Computed values

compound & space group & case & method & remark & ΔH relative to P42/mmc [meV atom⁻¹] \\
\hline
TiF & P6$_{3}$/mmc & at 10 GPa & LDA & doubtful & 71.43 \\